Ti2Pd3 (space group C2/m) by EAM (force field) => unit-cell volume 162.7 Å³, number of atoms in the cell 10, volume per atom 16.27 Å³
lithium niobium oxide LiNbO2 (space group R3m) by r2SCAN meta-GGA => unit-cell volume (hexagonal axes, 12 atoms) 115.5 Å³, volume per atom 9.625 Å³